Calculated properties

## Ru2CoNiSi8 in R-3m
DFT-PBE results
unit cell volume (hexagonal axes): 508.5 Å³
number of formula units Z: 3
volume per atom: 14.13 Å³

## orthoferrite SmFeO3 in Pnma
r2SCAN+rVV10 results
unit cell volume (20 atoms): 230.2 Å³

## TlAc2InO6 in P2_1/c
DFT-r2SCAN results
unit cell volume (20 atoms): 307.0 Å³
volume per atom: 15.35 Å³

## V3CrW2 in Amm2
DFT-r2SCAN results
unit cell volume: 164.8 Å³
number of atoms in the cell: 12
volume per atom: 13.73 Å³

## Sr2ScZrO6 in P2_1/c
MACE-MPA-0 (machine-learned potential) results
unit cell volume: 285.0 Å³
number of atoms in the cell: 20

## BaZnSbTe4 in C2
DFT-r2SCAN results
unit cell volume: 1039 Å³
number of atoms in the cell: 28

## MgGeBi2 in I-42d
DFT-PBEsol results
unit cell volume (16 atoms): 544.8 Å³

## TaMoW2Se8 in Pmm2
rev-vdW-DF2 results
unit cell volume (Z = 1): 250.5 Å³

## SnCdS2 in R-3m
DFT (LDA) results
unit cell volume (hexagonal axes, 12 atoms): 256.8 Å³
volume per atom: 21.40 Å³

## InGaAl4N3P3 in Cm
DFT-r2SCAN results
unit cell volume (Z = 2): 379.2 Å³

## Sb2Se2Te in R3m
rev-vdW-DF2 results
unit cell volume (hexagonal axes, 15 atoms): 446.4 Å³

## La3YO6 in Ia-3
DFT-r2SCAN results
unit cell volume: 1401 Å³
number of formula units Z: 8

## CaScPt2Ga2 in P-3m1
DFT-r2SCAN results
unit cell volume (6 atoms): 116.0 Å³

## Cs2Zn3SnTe6 in C2/c
r2SCAN+rVV10 results
unit cell volume: 3495 Å³
number of atoms in the cell: 96

## SiO2 in Ibam
HISS results
unit cell volume: 484.8 Å³
number of formula units Z: 12

## Sr2Se3 in P-1
DFT-r2SCAN results
unit cell volume: 151.0 Å³
number of formula units Z: 1

## ordered Cd0.5Zn0.5O in P3m1
BLYP results
unit cell volume: 60.15 Å³
number of atoms in the cell: 4
volume per atom: 15.04 Å³

## Cu3VTe3Se in R3m
DFT-r2SCAN results
unit cell volume (hexagonal axes): 593.8 Å³
number of atoms in the cell: 24

## ordered K2.5Rb1.5ThSe4 in P1
DFT-PBEsol results
unit cell volume (18 atoms): 669.8 Å³

## MgPb4SnSe4S2 in P2/m
PET-OMAD-S (machine-learned potential) results
unit cell volume (12 atoms): 309.6 Å³

## InGaAl3Sb5 in R3m
DFT (LDA) results
unit cell volume (hexagonal axes): 878.9 Å³
number of formula units Z: 3

## AgHg2GaS2Se2 in Cm
DFT-PBEsol results
unit cell volume: 394.6 Å³
number of atoms in the cell: 16

## ScAl2InO6 in R3
DFT-PBEsol results
unit cell volume (hexagonal axes, 30 atoms): 309.3 Å³

## L12 MnNi3
MACE-MPA-0 (machine-learned potential) results
unit cell volume (Z = 1): 45.77 Å³
volume per atom: 11.44 Å³

## MgTa4Rh5 in P4/mmm
DFT-r2SCAN results
unit cell volume: 155.1 Å³
number of formula units Z: 1
volume per atom: 15.51 Å³

## BaCN2 in Pnma
r2SCAN+rVV10 results
unit cell volume (16 atoms): 307.4 Å³

## SrIn2P2 in R-3m
DFT-HSE06 results
unit cell volume (hexagonal axes, 15 atoms): 395.0 Å³
volume per atom: 26.33 Å³

## NbRuRhCu in P4mm
DFT-r2SCAN results
unit cell volume (4 atoms): 56.87 Å³

## ZnMoO4 in P2/c
DFT-r2SCAN results
unit cell volume (Z = 2): 130.7 Å³
volume per atom: 10.90 Å³

## InAlP2 in P3m1
PET-OMat-S (machine-learned potential) results
unit cell volume (8 atoms): 188.2 Å³
volume per atom: 23.52 Å³

## Pd2Ni2GeSi in P-6
SevenNet-l3i5 (machine-learned potential) results
unit cell volume: 238.7 Å³
number of formula units Z: 3

## TiWCoCu in Pmmm
SevenNet-l3i5 (machine-learned potential) results
unit cell volume (4 atoms): 53.90 Å³
volume per atom: 13.47 Å³